r²SCAN+rVV10 gives hexagonal Nb2BaKSe6 (#187) a ρ of 5.23 g/cm3, an E_compound − E_competing phases of 33 meV per atom, a cohesive energy of 4.61 eV per atom and a DOS(E_F) of 0.16 per eV per atom.
DFT (PBE) predicts that cubic CeCs2Cl6 (#225) has a calculated bandgap of 1.76 eV.
r²SCAN+rVV10 predicts that orthorhombic TiFeLiO4 (#74) has a ρ of 3.98 g/cm3, an E_compound − E_competing phases of 58 meV per atom and a cohesive energy of 5.80 eV per atom.
HSE06 hybrid DFT gives AgBa2SbO6 (I4/m) a calculated smallest valence-to-conduction band separation at the same k-point of 2.05 eV.
optB86b-vdW predicts that K2PbI2F2 (I4/mmm) has a magnetization M of 0.00 μ_B/atom.
r²SCAN+U predicts that orthorhombic SnMnCl4 (#43) has a max. AM spin splitting of 0.15 eV, an avg. altermagnetic splitting ΔE_avg of 0.033 eV and an energy by which the lowest altermagnetic ordering is favored over its best non-AM competitor of 2.5 meV per magnetic atom.
a learned potential (on structures that it relaxed and DFT didn't) predicts that monoclinic YNaCl4 (#13) (ion: Na, by: vacancy, directions: 1) has a MLIP energy barrier for sodium migration via the vacancy mechanism of 0.47 eV.
r2SCAN meta-GGA predicts that orthorhombic VTiSiGe (#35) has a cell volume per atom of 14.3 A^3/atom.